Computed values

## spinel In2CdSe4 in Fd-3m
HSE06 results
net spin moment: 0.0 μB per atom